First-principles data

formula & method & remark & result & experiment \\
\hline
Rb2PtCl6(111)/Te(10-10) heterojunction & r2SCAN+rVV10 with HSE06 band edges & - & valence band step from Te to Rb$_2$PtCl$_6$ -2.62 eV; conduction band step from Te to Rb$_2$PtCl$_6$ -0.0151 eV & - \\
P4mm BaTiO3(100) on F-43m GaAs(100), fit 2 & r2SCAN+rVV10 with HSE06 band edges & - & valence band step from GaAs to BaTiO$_3$ -2.69 eV; conduction band step from GaAs to BaTiO$_3$ -0.709 eV & - \\
Pca2$_1$ Bi$_2$MoO$_6$(100)/F-43m AlP(100) interface & r2SCAN+rVV10 with HSE06 band edges & - & valence band step from AlP to Bi$_2$MoO$_6$ -1.14 eV; conduction band step from AlP to Bi$_2$MoO$_6$ -0.35 eV & - \\
Fm-3m MgS(100) on P-31m InSiTe3(0001) & r2SCAN+rVV10 with HSE06 band edges & - & valence band step from InSiTe$_3$ to MgS -0.34 eV; conduction band step from InSiTe$_3$ to MgS 2.62 eV & - \\
Fm-3m CdF2(110) on F-43m ZnSe(110) & r2SCAN+rVV10 with HSE06 band edges & - & valence band step from ZnSe to CdF$_2$ -3.28 eV; conduction band step from ZnSe to CdF$_2$ -0.396 eV & - \\
Fm-3m MgO(100)/Fd-3m Ge(100) interface & r2SCAN+rVV10 with dielectric-dependent hybrid r2SCAN band edges & this method missed its lab check & valence band step from Ge to MgO -2.84 eV; conduction band step from Ge to MgO 5.31 eV & the interface of Ge with MgO: valence band offset = 3.68 eV (Ge's edge is the higher, MgO film on n-type Ge(001), XPS core-level), conduction band offset = 3.48 eV (MgO's edge is the higher, from measured valence offset and band gaps 7.83 and 0.67 eV, XPS core-level) \\
Fm-3m HfO$_2$(111)/Fm-3m GeTe(100) interface & r2SCAN+rVV10 with HSE06 band edges & - & valence band step from GeTe to HfO$_2$ -3.97 eV; conduction band step from GeTe to HfO$_2$ 1.18 eV & - \\
R-3m MgAl$_2$Se$_4$(0001)/Pnma Ca$_3$AsN(110) interface & r2SCAN+rVV10 with HSE06 band edges & - & valence band step from Ca$_3$AsN to MgAl$_2$Se$_4$ -2.06 eV; conduction band step from Ca$_3$AsN to MgAl$_2$Se$_4$ -1.73 eV & - \\
Tl2PtCl6(110)/SrIn2O4(001) heterojunction & r2SCAN+rVV10 with HSE06 band edges & - & valence band step from SrIn$_2$O$_4$ to Tl$_2$PtCl$_6$ -0.47 eV; conduction band step from SrIn$_2$O$_4$ to Tl$_2$PtCl$_6$ -1.39 eV & - \\
F-43m ZnTe(110)/Pmn2$_1$ Cu$_2$ZnSiS$_4$(010) interface & r2SCAN+rVV10 with HSE06 band edges & - & valence band step from Cu$_2$ZnSiS$_4$ to ZnTe 0.484 eV; conduction band step from Cu$_2$ZnSiS$_4$ to ZnTe -0.182 eV & - \\
Pm-3m CsPbBr$_3$(100)/Fdd2 Ba$_3$P$_4$(010) interface & r2SCAN+rVV10 with HSE06 band edges & - & valence band step from Ba$_3$P$_4$ to CsPbBr$_3$ -0.39 eV & - \\
P3$_1$21 BiPO$_4$(0001)/R-3m RbLuO$_2$(0001) interface & r2SCAN+rVV10 with HSE06 band edges & - & valence band step from RbLuO$_2$ to BiPO$_4$ -0.897 eV; conduction band step from RbLuO$_2$ to BiPO$_4$ -0.980 eV & - \\